When cubic SrF2 [Fm-3m] is calculated with PET-OMAD-S (machine-learned potential), the mean linear thermal expansivity at room temperature is 18.76 ×10⁻⁶ K⁻¹, the macroscopic Grüneisen parameter at room temperature is 1.748, the Cp at room temperature is 70.14 J/(mol K) and the entropy at 298.15 K is 82.71 J/(mol K). Experimentally, it has a linear thermal expansion coefficient of 17.5 10⁻⁶/K (270 K, interferometry), a Grüneisen parameter of 1.62 (298 K, from thermal expansion, thermal and elastic data), a heat capacity of 70 J/(mol K) (298 K) and a standard entropy of 82.1 J/(mol K) (298 K).